Simulation summary

Calculations on Pnma CaZrO3(100) on Fm-3m Rh(100) with r2SCAN+rVV10 (remark: an idealized interface; this method failed its lab check) yield an inverse interface capacitance with relaxed ions of -0.2 m²/F and an added equivalent oxide thickness with relaxed ions of -0.1 Å.